[r2SCAN+rVV10] K2NpSnSe4 (space group P2/m, monoclinic): ΔE to next VB (same spin) = 0.50 eV
[r2SCAN+rVV10] La4IrPtI2 (space group P2/m, monoclinic): interband imaginary permittivity ε″ at 0.5 eV = 24, interband imaginary permittivity ε″ at 0.75 eV = 25, interband imaginary permittivity ε″ at 1 eV = 15, interband imaginary permittivity ε″ at 1.25 eV = 8.4, interband imaginary permittivity ε″ at 1.5 eV = 11, interband imaginary permittivity ε″ at 2 eV = 7.6
[r2SCAN+rVV10] chalcopyrite LiInTe2 (space group I-42d): κ_lat along the a axis at 300 K from the phonon Boltzmann equation in r2SCAN = 3.96 W/(m·K), lattice thermal cond. κ_latt ∥ b (T = 300 K, r2SCAN, Boltzmann eq.) = 3.96 W/(m·K), lattice thermal conductivity along [001] at 300 K obtained by solving the BTE with r2SCAN force constants = 5.25 W/(m·K), phonon MFP at 50% of cumulative κL at 300 K from the Boltzmann transport equation with r2SCAN = 110.3 nm, isotopically pure average lattice thermal conductivity at 300 K (r2SCAN, BTE) = 4.46 W/(m·K), r2SCAN BTE 4ph share of heat-carrying phonon scattering at T = 300 K = 24.1 %
[r2SCAN+U] WO3 (space group P63, hexagonal): E_f = -2.19 eV per atom [measured: WO3 (P21/c): formation enthalpy -201.45 kcal/mol (298 K, yellow form)]
[hybrid DFT (HSE06)] Ge5Se4S (space group C2/m): calculated direct band gap = 0.09 eV
[DFT (r2SCAN)] La13Gd3O23 (space group P3m1) (remark: the magnetic order is undecided): maximum local moment m_max = 6.88 Bohr magnetons, μ0M = 0.13 T, ferromagnetic stabilization energy relative to the lowest competing magnetic order = -10 meV per magnetic atom
[HSE06 + spin-orbit coupling] ZrCuSiP (space group P4/nmm, tetragonal): intrinsic Seebeck coefficient at 900 K with DOS scattering = 10 μV/K
[DFT (r2SCAN)] SrSn (space group Cmcm): maximum ρλ over the transport axes = 73.6 ×10⁻¹⁶ Ω m²
[hybrid DFT (HSE06)] Li7O2Cl3 (space group I4/mmm, tetragonal): calculated direct band gap = 6.86 eV, bandgap calculated with spin–orbit coupling (SOC) = 6.57 eV
[DFT (r2SCAN)] SrInSn3 (space group Pnma, orthorhombic): modulus of the indium nuclear quadrupole coupling e²Qq/h = 74.9 MHz, highest In NQR frequency = 12.1 MHz
[DFT (r2SCAN)] Ni2FeS4 (space group Imma, orthorhombic): DOS at EF = 0.37 per eV per atom
[TASK] Sb2STe2, neutral S vacancy (3-fold site) in a sheet, 40-atom host supercell (remark: doubtful: the cells may differ in a second way, such as a distortion that only some of them made, so their differences needn't come from the stated change): ionization potential = 5.36 eV
[r2SCAN+DMFT at 600 K with a fixed double counting] KMo3Te3 (space group P63/m, hexagonal): spectral weight on magnetic ions normalised to the total at the poorer edge of the DMFT energy gap, assigned 0 if there is no gap or a broad band sets it = 0.00 %
[r2SCAN+rVV10] C8H8BF2LiN2O4 (space group P21/m, monoclinic): average Li Bader charge = 0.92 e, average B Bader charge = 2.47 e, average C Bader charge = 0.71 e, average O Bader charge = -1.29 e, average N Bader charge = -1.38 e, average H Bader charge = 0.07 e
[DFT (r2SCAN)] CuSO4·H2O (space group P-1, triclinic): Pugh ratio (K/G) = 1.81, longitudinal sound velocity vL = 4.94 km s⁻¹, shear wave velocity = 2.78 km s⁻¹, average elastic wave velocity vm = 3.10 km s⁻¹, Debye temp. = 430 K, lower limit of lattice thermal conductivity = 1.3 W/(m·K)
[HSE06 + spin-orbit coupling] Na2SrMg(PO4)2 (space group C2/c), electrons: Seebeck coefficient (1e+18 cm⁻³ doping, 300 K) = -395 μV/K, Seebeck coefficient (1e+19 cm⁻³ doping, 300 K) = -205 μV/K, Seebeck coefficient (1e+20 cm⁻³ doping, 300 K) = -64 μV/K
[DFT (r2SCAN)] Ni5Rh4Cu (space group C2/m, monoclinic): average Ni Bader charge = 0.16 e, average Rh Bader charge = -0.23 e, average Cu Bader charge = 0.16 e
[r2SCAN+rVV10] Tl2TmYS4 (space group P2/m, monoclinic): principal EFG component Vzz at the Y site = 1.83 ×10²¹ V/m², EFG asymmetry (Y) = 0.20
[hybrid DFT (HSE06)] diamond-cubic Ge, substitutional Bi neighboring substitutional B (remark: shallow levels aren't counted): only stable charge state = 0 e
[r2SCAN+rVV10] Rb2NaLuCl6 (space group Fm-3m, cubic): energy above hull (E_hull) = 8 meV/atom, cohesive energy per atom = 3.99 eV per atom, ρ = 3.40 g/cm3
[hybrid DFT (HSE06)] DyRh3C (space group Pm-3m, cubic), p-type conduction: peak thermoelectric power factor per relaxation time at 300 K = 2.6 ×10¹⁰ W/(m K² s), peak thermoelectric power factor per relaxation time at 600 K = 10 ×10¹⁰ W/(m K² s), peak thermoelectric power factor per relaxation time at 900 K = 21 ×10¹⁰ W/(m K² s)
[TM] IrRhZnGa (space group F-43m, cubic), biaxially strained by +3% in the (110) plane: mean density of states in a window of roughly ±0.2 eV centred on EF = 0.263 states/eV per atom, average Fermi velocity = 8.516 10⁵ m/s, strain energy = 27.75 meV/atom, ⟨σ∥⟩ (tension positive) = 10.40 GPa
[r2SCAN+rVV10 shifted to the HSE06 gap] C11H6AgNO4 (space group P-1, triclinic): long-wavelength refractive index = 1.93, high-frequency dielectric constant ε∞ = 3.73, real refractive index (589 nm) = 2.02, birefringence in the long-wavelength limit = 0.505, birefringence at 589 nm = 0.609, νd = 14
[DD-RSH-CAM] Sr2ZnWO6 (space group P21/c, monoclinic), Zn on the Sr site (remark: The perfect crystal gains by a distortion that a defect or a carrier set off in another calculation, so it is probably unstable at 0 K, and these numbers are for the undistorted form): transition level ε(0/2+) measured from the VBM = 1.60 eV, transition level ε(0/2+) measured down from the CBM = 4.24 eV